Simulation summary

Crystal & Symmetry & Method & Remark & Result \\
\hline
As9Se4S2 & P-1 & rev-vdW-DF2 & doubtful: the cells may differ in a second way, such as a distortion that only some of them made, so their differences needn't come from the stated change & unit-cell volume (15 atoms) 326.0 Å³ \\
Sn2GeC9 & P3m1 & HSE06 & - & unit-cell volume 114.8 Å³; number of atoms in the cell 12 \\
YHfC2 & R-3m & PET-MAD-S 1.6 (machine-learned potential) & - & unit-cell volume (hexagonal axes) 171.4 Å³; number of formula units Z 3; volume per atom 14.28 Å³ \\
Sn3S2Te & I4/mmm & MACE-MPA-0 (machine-learned potential) & - & unit-cell volume 333.8 Å³; number of atoms in the cell 12; volume per atom 27.82 Å³ \\
ordered CuFeCoSn1.5Ge0.5 & Pmm2 & r2SCAN & doubtful & unit-cell volume (10 atoms) 150.1 Å³ \\
ordered MgSi0.5Ge0.5O3 & C2/m & LDA & - & unit-cell volume (20 atoms) 170.4 Å³; volume per atom 8.519 Å³ \\
CrN & I4/mmm & CHGNet 0.3.0 (machine-learned potential) & - & unit-cell volume (Z = 2) 36.00 Å³ \\
ordered ScGa0.5Al0.5O3 & R3 & PBEsol & - & unit-cell volume (hexagonal axes) 308.7 Å³; number of atoms in the cell 30; volume per atom 10.29 Å³ \\
Mg2Hg2STe3 & P3m1 & PBEsol & - & unit-cell volume 251.1 Å³; number of formula units Z 1 \\
BaNi(SeO3)2 & R-3 & r²SCAN+U & - & unit-cell volume (hexagonal axes, 30 atoms) 441.6 Å³ \\
YScCu2O2S2 & P4mm & r2SCAN & - & unit-cell volume 115.1 Å³; number of atoms in the cell 8 \\
hcp Ti & - & SevenNet-l3i5 (machine-learned potential) & - & unit-cell volume (2 atoms) 34.73 Å³ \\
CaCd3O4 & Pm-3m & PBEsol & - & unit-cell volume (8 atoms) 104.2 Å³; volume per atom 13.02 Å³ \\
TiAsTe & Immm & r2SCAN & - & unit-cell volume 243.5 Å³; number of formula units Z 4 \\
PNH2I4 & P1 & optB86b-vdW & - & unit-cell volume (8 atoms) 215.6 Å³ \\
Cs2PdH6 & Fm-3m & WC & - & unit-cell volume 700.4 Å³; number of formula units Z 4 \\
ordered AgGa0.5In0.5S2 & I-4 & LDA & - & unit-cell volume 348.0 Å³; number of atoms in the cell 16 \\
Al4SbN3 & P21 & PBEsol & - & unit-cell volume 229.0 Å³; number of formula units Z 2; volume per atom 14.31 Å³ \\
TlClBr2 & P1 & rVV10 & - & unit-cell volume 251.9 Å³; number of atoms in the cell 8; volume per atom 31.49 Å³ \\
V2Re & P-3m1 & PBEsol & - & unit-cell volume (Z = 1) 40.11 Å³ \\
ScIn(PO4)2 & I-4m2 & r2SCAN & - & unit-cell volume (Z = 2) 258.0 Å³ \\
Bi2O2(TeO3) & P21 & r²SCAN+D3 & - & unit-cell volume 250.6 Å³; number of formula units Z 2 \\
Zn3Sb2 & Pn-3m & PET-OMat-S (machine-learned potential) & - & unit-cell volume 263.4 Å³; number of atoms in the cell 10 \\
HfFe2Si2 & I4/mmm & r2SCAN & - & unit-cell volume (10 atoms) 139.9 Å³ \\
L12 FePd3 & Pm-3m & AM05 & - & unit-cell volume (Z = 1) 56.11 Å³ \\
EuSrTi2O6 & I-42m & mBEEF & - & unit-cell volume (20 atoms) 238.3 Å³ \\
HfTiP & P-62m & r2SCAN & - & unit-cell volume (9 atoms) 143.6 Å³; volume per atom 15.96 Å³ \\
dimorphite (As4S3) & Pnma & r²SCANh & - & unit-cell volume 820.7 Å³; number of atoms in the cell 28; volume per atom 29.31 Å³ \\
TiTa2CoAl8 & Pmm2 & r2SCAN & - & unit-cell volume (Z = 1) 180.8 Å³ \\
LuZrF6 & Fm-3m & HSE06 & - & unit-cell volume (Z = 4) 612.4 Å³ \\
Sc2IrAgGa4 & Amm2 & r2SCAN & - & unit-cell volume (Z = 2) 272.8 Å³ \\
Zn2STe & R3m & PET-OMat-S (machine-learned potential) & - & unit-cell volume (hexagonal axes, 24 atoms) 593.8 Å³ \\